Computed values

Compound  Symmetry  Theory  Result
MnFe4N5  I-4  DFT (PBEsol)  cell volume V (Z = 2) 182.6 Å³
CsCdHgGaSe4  C2  SCAN+rVV10  unit cell volume 491.7 Å³; number of atoms in the cell 16
Ca2Ni5Cu5  Pmmm  DFT (r2SCAN)  cell volume (12 atoms) 166.7 Å³; volume per atom 13.89 Å³
Ga3B3N5As  P3m1  r²SCAN+rVV10  cell volume V 120.5 Å³; number of atoms in the cell 12